Formula, Space group, Method, Result
Ga₂ZnAg₂, Cmc2₁, r2SCAN, field gradient Vzz (Zn) 2.90 ×10²¹ V/m²; field gradient's asymmetry (Zn) 0.37; quadrupole coupling size (Zn) 8.56 MHz; highest NQR line (Zn) 2.50 MHz
GeP₃, R-3m, r2SCAN, field gradient Vzz (Ge) 0.58 ×10²¹ V/m²; field gradient's asymmetry (Ge) 0.00; quadrupole coupling size (Ge) 2.73 MHz; highest NQR line (Ge) 0.455 MHz; field gradient Vzz (P) 3.50 ×10²¹ V/m²; field gradient's asymmetry (P) 0.68
Al₁₂NiFe, Amm2, r2SCAN, field gradient Vzz (Fe) 2.07 ×10²¹ V/m²; field gradient's asymmetry (Fe) 0.87; field gradient Vzz (Ni) -0.94 ×10²¹ V/m²; field gradient's asymmetry (Ni) 0.73; quadrupole coupling size (Ni) 3.67 MHz; highest NQR line (Ni) 1.99 MHz
oP10-FeB₄, -, r2SCAN, field gradient Vzz (Fe) -4.04 ×10²¹ V/m²; field gradient's asymmetry (Fe) 0.35